When Rh3Se8 on ZnSe(001) is calculated with r²SCAN, the interface energy is 0.83 J/m².

When SnAg5Sc6 (Immm, No. 71) is calculated with r²SCAN, the absorption of a small sphere in water (400 to 700 nm) is 22 μm²/μm³ and the absorption of a small sphere in water (700 to 1350 nm) is 10 μm²/μm³.

When the (001) surface of Sc5As4Se (Immm) (ending in half a plane of ScSe over As) is calculated with r²SCAN, the tensile surface stress averaged over directions is 0.8 N/m.

When orthorhombic PbO(100) grown on rhombohedral Al2O3(0001) is calculated with r2SCAN+rVV10 with HSE06 band edges, the valence offset (film less substrate) is 0.78 eV and the conduction offset (film less substrate) is -4.52 eV.